DFT results

Compound; Symmetry; System; measured; Functional; Remark; Result
R-3c Al2O3(0001) on P63/mmc MoTe2(0001); -; -; -; r2SCAN+rVV10; -; "work of separation 0.468 J/m²; shortest distance across 2.94 Å; interface dipole 0.278 eV"
MgHgS2; P-4m2; -; -; DFT-r2SCAN; -; distance to the next valence band 0.00 eV
Na2CuAs; Cmcm; -1% uniaxial strain along [001]; -; SevenNet-l3i5 (machine-learned potential); -; lowest optical phonon at the zone centre (negative if imaginary) 83.94 cm⁻¹
Ag2VO2(AsO4); P-1; -; -; DFT-r2SCAN; -; "elastic constant (C44) 15.0 GPa; elastic constant (C55) 20.1 GPa; elastic constant (C66) 26.3 GPa; elastic constant (C14) -7.7 GPa; elastic constant (C15) 12.0 GPa; elastic constant (C16) -9.1 GPa"
Ti3Fe20B6; Fm-3m; -; -; DFT-r2SCAN; -; "states at the Fermi level per eV per atom of its element (Ti 3d) 0.55; states at the Fermi level per eV per atom of its element (Fe 3d) 0.70; states at the Fermi level per eV per atom of its element (B 2p) 0.21"
ScHf2Zr4; R-3m; -; -; DFT-r2SCAN; -; "shear modulus 43.7 GPa; Young's modulus 113 GPa; Poisson ratio 0.29; density 7.79 g/cm³; hydrostatic bulk modulus 91.1 GPa; universal anisotropy index 0.12"
CdSnZnO3; P21/m; -; -; r2SCAN+D3(BJ); -; "lattice constant a 5.048 Å; lattice constant b 4.324 Å; lattice constant c 7.491 Å"
CsRbPb2I6; Pmn2_1; -; -; PET-OMat-S+D3(BJ) (machine-learned potential); -; "shear modulus (Hill average) 6.82 GPa; Young's modulus (Hill average) 17.66 GPa; Poisson's ratio (Hill average) 0.295; longitudinal speed of sound in a polycrystal 2.096 km/s; transverse speed of sound in a polycrystal 1.130 km/s; elastic Debye temperature 106.9 K"
LaY3Al8; P3m1; -; -; DFT-r2SCAN; -; resistivity times mean free path along worst axis 20.0 ×10⁻¹⁶ Ω m²
Cs2AgYCl6; Fm-3m; -; -; r2SCAN+rVV10; -; "shear modulus 11.9 GPa; Young's modulus 31.7 GPa; Poisson ratio 0.33; density 3.74 g/cm³; hydrostatic bulk modulus 31.6 GPa; universal anisotropy index 0.18"
MgZr4Te8; C2/m; -; -; r2SCAN+rVV10; -; states at the Fermi level 0.40 per eV per atom
Rh6Ir2Pt; C2/m; -; -; DFT-r2SCAN; -; "states at Fermi level with spin-orbit coupling 1.18 per eV per atom; cohesive energy with spin-orbit coupling 5.53 eV/atom"
CaYCuSe2S; Cmcm; -; -; HSE06+SOC; -; undoped Seebeck coefficient (900 K) -298 μV/K
2H-silver nickelate; P6_3/mmc; (10-10) face, outermost layer AgO2, subsurface 2 Ni; -; DFT-r2SCAN; -; surface energy 0.73 J/m²
Pb2IF3; Cmcm; -; -; DFT-r2SCAN; -; formation energy -2.08 eV per atom
PtAg; R-3m; at 7.5 GPa; -; vdW-DF-cx; -; "density of states within about 0.2 eV of the Fermi level 0.678 states/eV per atom; mean Fermi velocity 5.312 10⁵ m/s"
La6As5Se; C2/m; -; -; r2SCAN+rVV10; -; "elastic constant (C44) 59.7 GPa; elastic constant (C55) 59.5 GPa; elastic constant (C66) 45.2 GPa; elastic constant (C15) -20.2 GPa; elastic constant (C25) 20.3 GPa; elastic constant (C35) 0.1 GPa"
TiVGa2; P4/mmm; -; -; DFT-r2SCAN; -; "plasma frequency 3.92 eV; rms Fermi velocity 4.83 ×10⁵ m/s; resistivity times mean free path 16.1 ×10⁻¹⁶ Ω m²; lowest plasma frequency 3.80 eV; highest plasma frequency 4.16 eV; resistivity times mean free path along best axis 15.1 ×10⁻¹⁶ Ω m²"
DyNi(SO4)(OH)3; Pnma; at 300 K; -; r2SCAN+U; -; "median free path (heat carriers) 13 nm; median speed (heat carriers) 2.7 km/s; median lifetime (heat carriers) 4.6 ps"
Hf3Zr3GaBi2; P-62m; +3% biaxial strain in the (11-20) plane; -; MACE-MPA-0 (machine-learned potential); -; "energy relative to the unstrained cell 18.99 meV/atom; mean in-plane stress, positive in tension 4.412 GPa"
PtCu5In4; P3m1; -; -; GAM; doubtful: it includes the strain energy of another functional's geometry; formation energy 0.24 eV per atom
Rb2LiSbCl6; Fm-3m; -; -; r2SCAN+rVV10; -; distance to the next valence band 1.23 eV
RbCdInCl6; P312; -; -; r2SCAN+rVV10 shifted to the HSE06 gap; -; "refractive index at 589 nm (across c) 1.72; refractive index at 589 nm (along c) 1.71"
Ba2Mn3O5; Immm; -; -; DFT-r2SCAN; -; magnetic moment 1.35 μB per atom
Rb2MnV2O7; P4_2/mnm; -; -; r2SCAN+U; -; "quadrupole coupling size (V) 4.43 MHz; highest NQR line (V) 0.930 MHz"
C12H20Cl2CuN4O12; P-1; -; -; r2SCAN+rVV10; -; "electrons per atom (filled shells, C 2p) 2.7; band centre from the valence band top (filled shells, C 2p) -5.53 eV; electrons per atom (filled shells, O 2p) 4.5; band centre from the valence band top (filled shells, O 2p) -3.99 eV; electrons per atom (filled shells, Cl 3p) 1.4; band centre from the valence band top (filled shells, Cl 3p) -8.25 eV"
La2O2(SeO4); C2/c; -; -; r2SCAN shifted to the HSE06 gap; -; "refractive index at 589 nm (perpendicular to the bc plane) 1.94; refractive index at 589 nm (along c) 1.96; refractive index at 589 nm (along b) 1.97"
BaMgO2; Cmcm; potassium at the barium position (K(Ba)); -; r2SCAN with HSE06 band edges; further charges may be stable; "transition level above valence band (0/-1) 0.81 eV; transition level below conduction band (0/-1) 3.87 eV"
NbS2 (niobium disulfide); P-6m2; -; NbS2 (phase not stated): cohesive energy = 5.68 eV per atom, density = 4.4 g/cm³; r2SCAN+rVV10; -; "energy above hull 28 meV/atom; cohesive energy 5.51 eV/atom; density 4.04 g/cm³"
InAl4Sb5; Imm2; (010) face, outermost layer AlSb, subsurface AlSb and InSb, from the bulk band edges; -; r2SCAN+rVV10; -; surface electron affinity 3.64 eV
Na4UO5; I4/m; at 300 K; -; DFT-r2SCAN; -; "median free path (heat carriers) 30 nm; median speed (heat carriers) 2.8 km/s; median lifetime (heat carriers) 11 ps"
RbScGeCl6; P312; -; -; r2SCAN+D3(BJ); -; formation energy -1.95 eV per atom